DFT results

When Fe7Pd6 intermetallic (space group Pbam, #55) is calculated with r2SCAN meta-GGA, the avg. Bader vol. (Fe) is 10.9 Å3 and the avg. Bader vol. (Pd) is 16.6 Å3.

We ran r2SCAN meta-GGA on scandium rhodium oxide (Sc3RhO6) (space group R-3, #148) (at 600 K) and found that its frequency at which the normalised accumulated lattice thermal conductivity reaches 50% is 84 cm^-1 and its frequency at which the normalised accumulated lattice thermal conductivity reaches 90% is 210 cm^-1.